Hf2PtSe3STe2 (Cm); BEEF-vdW; unit cell volume (Z = 2): 496.5 Å³
KLi2As (Pmmn); hybrid DFT (HSE06); unit cell volume: 186.0 Å³; number of formula units Z: 2
monoclinic Ga2PAs (Cm, No. 8); DFT (PBEsol); unit cell volume: 341.1 Å³; number of formula units Z: 4
hexagonal HfLu3Cs3O8 (P63/m, No. 176); DFT (r2SCAN); unit cell volume (30 atoms): 552.0 Å³; volume per atom: 18.40 Å³